Calculated properties

- Zn2Au8Pt in C2/m, No. 12: r²SCAN average Bader volume of Pt 17.6 Å^3, average Bader volume of Au 17.9 Å^3, average Bader volume of Zn 11.2 Å^3
- BaPdIn2 in Cmcm: r²SCAN modulus of rigidity (G) 21.5 GPa, E 55.6 GPa, Poisson's coefficient ν 0.29, density ρ 7.19 g/cm³, K 40.8 GPa, Ranganathan–Ostoja-Starzewski anisotropy index 0.99
- CrYF6 in R-3, No. 148: r2SCAN+rVV10 V/N 16.8 Å³/atom
- RuO2/SiGe (100) contact: r2SCAN with HSE06 band edges (remark: this method failed its lab check) Schottky barrier height for electrons 0.73 eV, Schottky barrier height for holes 0.30 eV